Crystal	Space group	Theory	Result
WMo2Tc3Al	#123	PBEsol	volumetric mass density 11.29 g cm⁻³; energy relative to the most stable decomposition products 35 meV atom⁻¹; total DOS at the Fermi energy 0.50 per eV per atom
Al3CoNi2	#123	PBEsol	volumetric mass density 6.151 g cm⁻³; average distance from each atom to its closest neighbor 2.464 Å; length of lattice vector a 2.822 Å; cell parameter along the c axis 8.723 Å; mean bond length between the Al site and its 12 nearest neighbours 2.586 Å
Ag3SnTe3	#148	r2SCAN+rVV10	volumetric mass density 6.39 g cm⁻³; energy relative to the most stable decomposition products 119 meV atom⁻¹; atomization energy per atom 2.96 eV per atom
HfTaN3	Pnma	HSE06+D3	volumetric mass density 13.13 g cm⁻³; energy relative to the most stable decomposition products 30 meV atom⁻¹